Computed values

## MgZn2Se3 (Cc, No. 9)
a photodiode's simulation (drift-diffusion, with HSE06's gap and AMSET on r2SCAN's bands) results
bandwidth-efficiency product: 0.00 GHz
quantum efficiency at 580 nm: 0.00 %